Calculated properties

We ran mBEEF on cubic intermetallic LaYAgZn (No. 216) and found that its conventional cell volume is 406.6 Å³ and its number of atoms in the cell is 16.
When rhombohedral Al2In3P2As3 (No. 160) is calculated with PET-OMat-S+D3(BJ) (machine-learned potential), the conventional cell volume (hexagonal axes) is 748.8 Å³ and the number of formula units Z is 3.